Calculations on SnTe2 [Pa-3] (relaxed from the pyrite structure) with rVV10 (remark: doubtful) yield a mean density of states in a window of roughly ±0.4 eV centred on EF of 0.570 states/eV per atom. Calculations on the (31-1) surface of MgHo4S7 [C2/m] with r²SCAN+rVV10 yield a specific surface energy of 0.79 J/m^2. With r²SCAN+rVV10, we obtain for R-3m RbHoO2(0001) on I41/a NbO2(100) a separation work of 0.38 J/m^2, a closest atomic contact across the interface of 3.02 Å and an interfacial dipole of -2.32 eV. With r²SCAN+rVV10 with HSE06 band edges, we obtain for tetragonal Fe2B (001)/triclinic HfZrO4 (001) [baddeleyite (001)] (remark: this method failed a lab check: a barrier's change between two metals on one substrate) a Schottky barrier height for electrons of 1.25 eV and a Schottky barrier height for holes of 4.12 eV. Calculations on Cr2MnSe4 [Fd-3m] with r²SCAN and HSE06 yield a low-frequency dielectric constant of 10.8. With HSE06 hybrid DFT, we obtain for a substitutional N impurity at the O site neighboring an Al vacancy defect (N_O–Vac_Al) in α-Al2O3 (remark: N_O–v_Al can rearrange into a lower defect; shallow levels aren't counted) a highest thermodynamically stable charge state of 4 e. Calculations on the (110) surface of In2Au5 [C2/c] (t_film = 9.6 Å) with mBEEF (remark: doubtful: it includes the strain energy of another functional's geometry) yield a specific surface energy of 0.44 J/m^2. With r²SCAN+rVV10, we obtain for cubic Rb2O (110) covered by cubic ScAl3 (110), coincidence cell 3 (remark: this method failed a lab check: work of separation) a separation work of 1.54 J/m^2. Calculations on NbLa2KO6 [C2/m] (+1.5% (010) biaxial strain) with r2SCAN meta-GGA yield a cell volume per atom of 16.1 Å3/atom. With r²SCAN+rVV10, we obtain for AuTe2Cl [Cmcm] a σ_abs/V for a small spherical nanoparticle in water at λ = 400–700 nm of 16 μm²/μm³ and a σ_abs/V for a small spherical nanoparticle in water at λ = 700–1350 nm of 3.1 μm²/μm³. With DFT (PBEsol), we obtain for Al2GaN2Sb [I-4m2] a cell volume per atom of 15.8 Å3/atom. Calculations on SnCu2RbF8 [P-1] with HSE06 hybrid DFT yield a theoretical minimum direct band gap of 0.49 eV. Calculations on inverse Heusler GaRhMn2 with r2SCAN meta-GGA yield a cell volume per atom of 13.9 Å3/atom. Calculations on Ni3MgB [Pm-3m] with r2SCAN meta-GGA yield a theoretical band-gap energy of 0.00 eV. Calculations on IrH2Cl6 [C2/c] with r²SCAN+rVV10 yield a total magnetic moment per atom of 0.00 μB per atom. With r²SCAN+D3(BJ), we obtain for ZnS [P63mc] (external pressure of 10 GPa) an average electronic part of the relative permittivity of 5.480, a polarization-averaged long-wavelength refractive index of 2.341 and a birefringence (ne − no) of 0.004. Experimentally, ZnS (cubic, F-43m) at ambient pressure has an electronic permittivity of 5.1 (298 K). Experimentally, ZnS (phase not stated) at ambient pressure has a refractive index of 2.368 (single crystal, at 589.3 nm, 300 K). Experimentally, ZnS (wurtzite, P63mc) at ambient pressure has a size of the birefringence of 0.004 (single crystal, at 1400 nm). With r²SCAN+rVV10, we obtain for AgSb2F12 [P-1] an Ag-projected mean phonon frequency of 145 cm-1, a Sb-projected mean phonon frequency of 238 cm-1 and a F-projected mean phonon frequency of 320 cm-1. With r²SCAN+rVV10, we obtain for Ag2SrGeSe4 [Pmn21] a theoretical band-gap energy of 1.01 eV. With r²SCAN+rVV10, we obtain for PuKI6 [R-3] a cell volume per atom of 44.7 Å3/atom. Calculations on conduction electrons in Sn3Ca2O8 [C2/m] with HSE06 + SOC yield a peak τ-scaled power factor σS²/τ at 300 K of 2.6 ×10¹⁰ W/(m K² s), a peak τ-scaled power factor σS²/τ at 600 K of 7.1 ×10¹⁰ W/(m K² s) and a peak τ-scaled power factor σS²/τ at 900 K of 13 ×10¹⁰ W/(m K² s). Calculations on a Pb3Al gate electrode on a-Al2O3 with r2SCAN meta-GGA (remark: a learned potential made the glass) yield a work function of the metal surface exposed by separating the interface of 3.94 eV and a work per unit area to separate the interface without relaxation of 0.520 J/m^2. Calculations on Zr2La2O7 pyrochlore (-1% (001) biaxial strain) with r2SCAN meta-GGA yield an electron effective mass of 1.07 m₀. Calculations on the interface between ZrCr2 and GaN (0001) with r²SCAN with HSE06 band edges (remark: this method failed its lab check) yield a Schottky barrier height for electrons of 0.48 eV and a Schottky barrier height for holes of 2.67 eV. Calculations on La2SbTe [R-3m] with r²SCAN+rVV10 yield a calculated density of 6.38 g/cm³, an energy relative to the most stable decomposition products of -5 meV/atom, a cohesive energy of the solid of 5.16 eV per atom and a Fermi-level density of states of 0.45 per eV per atom. Calculations on Fe4CaB4 [P42/n] with r2SCAN meta-GGA yield a total magnetic moment per atom of 0.00 μB per atom. With r²SCAN+rVV10, we obtain for K4P2S6 [P21/c] a first-order pressure coefficient of the electronic gap of 64.0 meV/GPa, a theoretical band-gap deformation potential dE_g/d ln V of -1.11 eV, a theoretical volume deformation potential of the minimum direct band gap of -1.14 eV and a B of 17.3 GPa. Calculations on amorphous La2O3/ZrO2/Al2O3-doped HfO2 (10.9 mol% La2O3, 6.9 mol% ZrO2 and 4 mol% Al2O3) with r2SCAN meta-GGA (remark: a learned potential made the glass) yield a static dielectric constant of 21.555. With DFT-LDA, we obtain for Li2MgSiS2Se2 [C2] an electron effective mass of 0.25 m₀. With r²SCAN+U, we obtain for RuNiF6 [R-3] a total magnetic moment per atom of 0.00 μB per atom. With r2SCAN meta-GGA, we obtain for Eu3B2O6 [C2/c] an electric field gradient Vzz at B of 2.66 ×10²¹ V/m², a (Vxx − Vyy)/Vzz at the B site of 0.03, an unsigned quadrupole coupling constant (QCC) of B of 2.61 MHz and a highest-frequency B NQR line of 1.30 MHz. Calculations on RhDySr3O6 [R-3c] with r2SCAN meta-GGA yield a single-crystal elastic constant C11 of 188 GPa, a single-crystal elastic constant C12 of 76.8 GPa, a single-crystal elastic constant C13 of 70.5 GPa, a single-crystal elastic constant C33 of 271 GPa, a single-crystal elastic constant C44 of 69.9 GPa and a single-crystal elastic constant C14 of 10.8 GPa. With r²SCAN+rVV10 with HSE06 band edges, we obtain for Mg on Ga's site in Ga4Sb3As [P-43m] (in the growth that favours it most) a midgap formation energy of 0.67 eV.